| formula | symmetry | method | E above hull [meV per atom] | cohesive energy Ec [eV/atom] | N(EF) [per eV per atom] | unrenormalised electronic heat capacity coefficient [mJ/(mol K²)] | calculated density [g/cm³] |
|---|---|---|---|---|---|---|---|
| Y3CuAl2 | P4/mmm | r²SCAN | 46 | 4.27 | 0.57 | 8.10 | 4.69 |